Calculated properties

Ag1 F3 Pd1 [#11], at 300 K | r2SCAN meta-GGA | cubic forces at classical thermal displacements percent of harmonic 22 | four phonon percent of heat carrying phonons scattering 20 | tunnelling percent of conductivity 17
Ba1 F7 Mg1 Mn1 [#14] | r²SCAN+U | energy above hull 15 meV/atom | density 4.45 g/cm³
fergusonite gadolinium orthoniobate | r2SCAN meta-GGA | distance to the next valence band of its spin 0.11 eV
WSi [P4/nmm] | r2SCAN meta-GGA | density 12.58 g/cm³ | energy above competing phases 6 meV/atom | cohesive energy 6.55 eV/atom | states at Fermi level 0.19 per eV per atom
B2 LaAg | r2SCAN meta-GGA | wavelength (dip in reflectance) 600 nm | reflectance (dip in reflectance) 48 %
As1 Ba1 Hg1 Na1 [#216] | r²SCAN+rVV10 shifted to the HSE06 gap | direct absorption at 589 nm 46 per μm | efficiency of an ideal solar cell 0.5 μm thick by direct absorption 25.0 %
Fe1 Ti1 Zr1 [#74] | r2SCAN meta-GGA | quadrupole coupling size (Ti) 11.6 MHz | highest NQR line (Ti) 2.36 MHz | field gradient Vzz (Fe) -1.63 ×10²¹ V/m² | field gradient's asymmetry (Fe) 0.08
Na2TlAlO4 [I-4] | r2SCAN meta-GGA | energy above hull 89 meV/atom | cohesive energy 4.32 eV/atom | density 4.96 g/cm³ | formation energy with spin-orbit coupling -1.918 eV/atom
Ge2 Pd1 Pt5 Si1 [#38], (010)-oriented surface, 11.4 Å film | PET-OMAD-S (machine-learned potential) | surface energy 1.4 J/m²
Ag1 K5 O2 Te1 [#123] | DD-r²SCANH | calculated band gap 3.8 eV
S1 Tc1 Te1 [#216] | r2SCAN meta-GGA | field gradient Vzz (S) -8.29 ×10²¹ V/m² | field gradient's asymmetry (S) 0.00 | quadrupole coupling size (S) 13.9 MHz | highest NQR line (S) 6.96 MHz
sulvanite Cu3NbTe4, substitutional F on the Te site (F_Te), in the growth that favours it most | r²SCAN+rVV10 with HSE06 band edges (remark: further charges may be stable) | formation energy with Fermi level at valence band top (charge +1) 1.49 eV | formation energy with Fermi level at valence band top (charge 0) 2.71 eV | formation energy with Fermi level at valence band top (charge -1) 4.28 eV
ordered Mg0.2Zn0.8Te [#156], at 300 K | r²SCAN+rVV10 | cubic forces at classical thermal displacements percent of harmonic 22 | four phonon percent of heat carrying phonons scattering 22
In1 O4 V1 Zn1 [#12] | r²SCAN+U | formation energy -2.0 eV per atom
Cs1 H3 Mg1 [#166], substitutional Cu on the Mg site (Cu_Mg), site 6c at 0 0 0.38 | DD-RSH-CAM (remark: further charges may be stable) | transition level above valence band (0/-1) 3.41 eV | transition level below conduction band (0/-1) 1.60 eV
Mg1 Pb4 Se4 Te1 [#87] | r2SCAN meta-GGA (remark: without LO-TO splitting) | highest zone-center phonon frequency 165 cm⁻¹
P-4m2 Ga2AsP(100) [zincblende (110)] on Pm-3m BaSnO3(100) | r²SCAN+rVV10 | work of separation 1.15 J/m² | shortest distance across 1.90 Å | interface dipole 0.98 eV
vanadium(IV) oxyfluoride (VOF2) [#9] | r²SCAN+U | Neel temperature 14 K | mean field temperature 24 K | Curie Weiss temperature -18 K | magnon bandwidth 14 meV | fastest magnon speed 4.5 km/s | slowest magnon speed 1.5 km/s
Al5 Ba1 Pd2 [#71] | r2SCAN meta-GGA (remark: metallic, and in good metals electrons carry most of the heat) | bulk over shear modulus 1.52 | longitudinal sound speed 5.18 km/s | transverse sound speed 3.07 km/s | mean sound speed 3.40 km/s | Debye temperature 374 K | minimum lattice thermal conductivity 0.86 W/(m K)
Ba1 Fe3 Ni1 P12 [#148] | r2SCAN meta-GGA | shear modulus 136 GPa | Young's modulus 313 GPa
C6HN2OS4 [#43] | r²SCAN+rVV10 | wavelength (dip in reflectance) 520 nm | reflectance (dip in reflectance) 6 %
Bi2 La1 O8 Ru1 [#65] | r2SCAN meta-GGA | width of hyperbolic range 0.15 eV | mean interband ε2 from 800 to 2500 nm 6.8
orthorhombic perovskite thulium nickelate | r²SCAN+U (remark: 4f levels left out) | net moment without 4f moments 1 μB per formula unit | magnetisation without 4f moments 0.23 T | spin polarisation at Fermi level percent without 4f moments 100
Ag1 Rb2 S4 Ta1 [#70], (010)-oriented surface, 13.5 Å film | GGA-PBEsol | surface electron affinity 2.9 eV